First-principles data

formula & symmetry & case & theory & remark & result \\
\hline
MnPtCu2 & P4/mmm & - & DFT-LDA & - & DOS near E$_{F}$ (about ±0.4 eV) 0.516 states/eV per atom; spin polarization near the Fermi level -42.19 %; largest local spin magnetic moment μ$_{spin}$ 3.699 μB \\
Pt$_{4}$HfSe$_{10}$ & P$\bar{3}$m1 & neutral selenium monovacancy (site 2 of 5), 45-atom simulation cell & r2SCAN+D3(BJ) & - & DOS near E$_{F}$ (about ±0.4 eV) 0.199 states/eV per atom \\
Ni$_{3}$FeS$_{4}$ & P$\bar{4}$3m & - & MGGAC & doubtful & DOS near E$_{F}$ (about ±0.4 eV) 0.567 states/eV per atom; largest local spin magnetic moment μ$_{spin}$ 2.716 μB \\
GaNb$_{2}$C MAX phase & - & - & rev-vdW-DF2 & - & DOS near E$_{F}$ (about ±0.4 eV) 0.408 states/eV per atom \\